Computed values

formula  symmetry  case  theory  result
(010) triclinic In5Sb3SnTe surface  P1  outermost layer half a plane of Sn, subsurface In  r2SCAN+rVV10  surface energy averaged over both terminations 0.64 J/m²; mean tensile surface stress averaged over in-plane directions 1.0 N/m
(001) orthorhombic AlBa4Zn3 surface  Pmm2  outermost layer Ba, subsurface Al and, on the other side, outermost layer Ba, subsurface Zn  r²SCAN  surface energy averaged over both terminations 0.36 J/m²; mean tensile surface stress averaged over in-plane directions 0.7 N/m
(001) tetragonal B2Co2Er surface  I4/mmm  outermost layer B, subsurface 2 Co and, on the other side, outermost layer Er, subsurface B  r²SCAN  surface energy averaged over both terminations 2.11 J/m²; mean tensile surface stress averaged over in-plane directions -0.2 N/m
(011) orthorhombic MgO4Ru surface  Pnc2  outermost layer O, subsurface Ru and, on the other side, outermost layer O, subsurface Mg  r²SCAN  surface energy averaged over both terminations 0.76 J/m²; mean tensile surface stress averaged over in-plane directions -0.7 N/m
(111) orthorhombic B4La2Rh5 surface  Fmmm  outermost layer Rh, subsurface La and, on the other side, outermost layer La, subsurface B  r²SCAN  surface energy averaged over both terminations 1.80 J/m²; mean tensile surface stress averaged over in-plane directions 2.0 N/m
(10-11) rhombohedral Ca2InPd3 surface  R-3m  outermost layer Pd, subsurface Ca and, on the other side, outermost layer Ca, subsurface Pd2In  r²SCAN  surface energy averaged over both terminations 1.05 J/m²; mean tensile surface stress averaged over in-plane directions 1.4 N/m
(110) filled skutterudite As12LaRu4 surface  Im-3  outermost layer half a plane of As, subsurface Ru2As2 and, on the other side, outermost layer half a plane of As, subsurface As  r²SCAN  surface energy averaged over both terminations 1.32 J/m²; mean tensile surface stress averaged over in-plane directions 0.1 N/m
Dy3Fe2Si3  Cmcm  (021) surface, ending in Si over Dy and, on the other side, ending in Si over DyFe  r²SCAN  surface energy averaged over both terminations 1.43 J/m²; mean tensile surface stress averaged over in-plane directions 0.6 N/m
(100) tetragonal Al3CuNi2 surface  P4/mmm  outermost layer Ni2Cu, subsurface 3 Al and, on the other side, outermost layer 3 Al, subsurface Ni2Cu  r²SCAN  surface energy averaged over both terminations 2.31 J/m²; mean tensile surface stress averaged over in-plane directions 2.1 N/m
(001) tetragonal Cd2MgTe4Zn surface  I-4  outermost layer Mg (out of MgCd), subsurface 2 Te and, on the other side, outermost layer Cd (out of MgCd), subsurface 2 Te  r2SCAN+rVV10  surface energy averaged over both terminations 0.55 J/m²; position of filled surface states above the valence band edge 0.48 eV; mean tensile surface stress averaged over in-plane directions 0.0 N/m
(10-10) hexagonal Al3Co2CuZr3 surface  P-62m  outermost layer ZrCuAl, subsurface Al and, on the other side, outermost layer Al, subsurface Co  r²SCAN  surface energy averaged over both terminations 2.12 J/m²; mean tensile surface stress averaged over in-plane directions 1.7 N/m
(10-1) triclinic Ag2BaGeS3Se surface  P1  outermost layer half a plane of Ba, subsurface S  r2SCAN+rVV10  surface energy averaged over both terminations 0.59 J/m²; mean tensile surface stress averaged over in-plane directions 0.3 N/m
Ga-1212 (Cu2GaO7PrSr2)  -  (310) facet, outermost layer Cu, subsurface Sr and, on the other side, outermost layer Cu, subsurface Ga  r²SCAN  surface energy averaged over both terminations 1.24 J/m²; mean tensile surface stress averaged over in-plane directions -0.1 N/m
TiRuRhGa  F-43m  (111) surface, ending in Ga over Ru and, on the other side, ending in Rh over Ti  r²SCAN  surface energy averaged over both terminations 3.02 J/m²; mean tensile surface stress averaged over in-plane directions 2.0 N/m
(101) tetragonal BaCrF4 surface  I4/mcm  outermost layer F, subsurface Ba and, on the other side, outermost layer F, subsurface Cr  r2SCAN+U  surface energy averaged over both terminations 0.53 J/m²; position of filled surface states above the valence band edge 0.20 eV; mean tensile surface stress averaged over in-plane directions 0.4 N/m
(10-10) hexagonal ErPdZn surface  P-62m  outermost layer half a plane of Zn, subsurface Pd and, on the other side, outermost layer half a plane of Zn, subsurface ErPdZn  r²SCAN  surface energy averaged over both terminations 1.35 J/m²; mean tensile surface stress averaged over in-plane directions 0.4 N/m
(110) cubic Mg3MnNi2 surface  Fd-3m  outermost layer 2 Mg, subsurface Mn and Ni and, on the other side, outermost layer 2 Mg, subsurface Ni  r²SCAN  surface energy averaged over both terminations 1.41 J/m²; mean tensile surface stress averaged over in-plane directions 0.9 N/m
(100) tetragonal Au4Ge3SiSr2 surface  P-4m2  outermost layer SrAu2GeSi, subsurface SrAu2Ge2 and, on the other side, outermost layer SrAu2Ge2, subsurface SrAu2GeSi  r²SCAN  surface energy averaged over both terminations 0.81 J/m²; mean tensile surface stress averaged over in-plane directions 1.8 N/m
(100) full-Heusler AlCo2Mn surface  -  outermost layer 2 Co, subsurface MnAl and, on the other side, outermost layer MnAl, subsurface 2 Co  r²SCAN  surface energy averaged over both terminations 2.27 J/m²; mean tensile surface stress averaged over in-plane directions 2.6 N/m
MgBeTe2  I-42d  (101) surface, ending in half a plane of Te over Mg  r2SCAN+rVV10  surface energy averaged over both terminations 0.69 J/m²; position of filled surface states above the valence band edge 1.05 eV; mean tensile surface stress averaged over in-plane directions 0.4 N/m
(001) monoclinic ordered NiGe0.25Si0.75 surface  Pm  outermost layer Ge, subsurface Ni and, on the other side, outermost layer Si, subsurface Ni, Ni, Si and Si  r²SCAN  surface energy averaged over both terminations 1.64 J/m²; mean tensile surface stress averaged over in-plane directions 0.8 N/m
(110) cubic BiMn7O12 surface  -  outermost layer 2 O, subsurface O, BiMn3, O, 2 O, 2 O and Mn4O and, on the other side, outermost layer 2 O, subsurface Mn4O  r²SCAN  surface energy averaged over both terminations 1.00 J/m²; mean tensile surface stress averaged over in-plane directions 2.8 N/m
(001) tetragonal GaPt3 surface  I4/mcm  outermost layer 2 Pt, subsurface PtGa and, on the other side, outermost layer PtGa, subsurface 2 Pt  r²SCAN  surface energy averaged over both terminations 1.87 J/m²; mean tensile surface stress averaged over in-plane directions 3.2 N/m
(111) cubic AlCo2Hf surface  Fm-3m  outermost layer half a plane of Co, subsurface Al and, on the other side, outermost layer half a plane of Co, subsurface Hf  r²SCAN  surface energy averaged over both terminations 2.76 J/m²; mean tensile surface stress averaged over in-plane directions 2.3 N/m